{"compound": "Ti₂Pt₂GeSi", "space_group": "P-4m2", "method": "GGA-PBEsol", "unit-cell volume [Å³]": 101.4, "number of formula units Z": 1}